Calculated properties

## orthorhombic BaLaON (space group Pca2₁)
r2SCAN results
remark: signs depend on the cell's orientation
piezoelectric stress coefficient (e15): 0.04 C/m²
piezoelectric stress coefficient (e24): 0.08 C/m²
piezoelectric stress coefficient (e31): 0.30 C/m²
piezoelectric stress coefficient (e32): 0.34 C/m²
piezoelectric stress coefficient (e33): -2.43 C/m²

## triclinic Mg₂MnSbO₆ (space group P1)
r2SCAN+U and HSE06 results
remark: signs depend on the cell's orientation
piezoelectric stress coefficient (e11): 0.03 C/m²
piezoelectric stress coefficient (e12): 0.20 C/m²
piezoelectric stress coefficient (e13): 0.03 C/m²
piezoelectric stress coefficient (e14): 0.08 C/m²
piezoelectric stress coefficient (e15): 0.20 C/m²
piezoelectric stress coefficient (e16): -0.01 C/m²

## C4H8ClLiO2 (space group P212121)
r2SCAN+rVV10 and r2SCAN results
remark: signs depend on the cell's orientation
piezoelectric stress coefficient (e14): 0.00 C/m²
piezoelectric stress coefficient (e25): 0.00 C/m²
piezoelectric stress coefficient (e36): -0.01 C/m²

## monoclinic LaBi₃Ti₃O₁₂ (space group Pc)
r2SCAN results
remark: signs depend on the cell's orientation
piezoelectric stress coefficient (e11): 0.53 C/m²
piezoelectric stress coefficient (e12): 1.25 C/m²
piezoelectric stress coefficient (e13): -0.11 C/m²
piezoelectric stress coefficient (e15): -0.52 C/m²
piezoelectric stress coefficient (e24): 4.88 C/m²
piezoelectric stress coefficient (e26): -0.62 C/m²

## AgZn3GaS5 (space group P1)
r2SCAN results
remark: signs depend on the cell's orientation
piezoelectric stress coefficient (e11): -0.19 C/m²
piezoelectric stress coefficient (e12): 0.15 C/m²
piezoelectric stress coefficient (e13): 0.15 C/m²
piezoelectric stress coefficient (e14): 0.00 C/m²
piezoelectric stress coefficient (e15): 0.00 C/m²
piezoelectric stress coefficient (e16): 0.00 C/m²

## monoclinic KBa₂P₅O₁₅ (space group Pc)
r2SCAN results
remark: signs depend on the cell's orientation
piezoelectric stress coefficient (e11): -0.03 C/m²
piezoelectric stress coefficient (e12): -0.30 C/m²
piezoelectric stress coefficient (e13): 0.20 C/m²
piezoelectric stress coefficient (e15): 0.03 C/m²
piezoelectric stress coefficient (e24): 0.01 C/m²
piezoelectric stress coefficient (e26): -0.05 C/m²

## SnH5C2PO3 (space group Cc)
r2SCAN+rVV10 and r2SCAN results
remark: signs depend on the cell's orientation
piezoelectric stress coefficient (e11): 0.22 C/m²
piezoelectric stress coefficient (e12): 0.00 C/m²
piezoelectric stress coefficient (e13): 0.19 C/m²
piezoelectric stress coefficient (e15): -0.08 C/m²
piezoelectric stress coefficient (e24): 0.01 C/m²
piezoelectric stress coefficient (e26): -0.05 C/m²